DFT (r2SCAN) predicts that PdCrO2 delafossite has a bulk modulus K of 190 GPa. DFT (r2SCAN) gives Mn3WN4 (P-43m) a bulk modulus K of 131 GPa. PET-OMat-S (machine-learned potential) predicts that BaAgSb (P6_3/mmc) has a bulk modulus K of 37 GPa. DFT (r2SCAN) gives YRh2Ge2 (I4/mmm) a bulk modulus K of 145 GPa.